[rVV10] Mg4IrRhSn2 in P-6m2, #187: cell volume V (Z = 1) = 159.2 Å³
[r²SCAN] CaZr2Ir2 in I4/mmm, #139: cell volume V = 224.2 Å³, number of formula units Z = 2, volume per atom = 22.42 Å³
[GGA-PBEsol] Ga3P2N in P3m1, #156: cell volume V (Z = 1) = 102.6 Å³
[GGA-PBE] calcite-type VBO3 in R-3c: cell volume V (hexagonal axes, Z = 6) = 273.6 Å³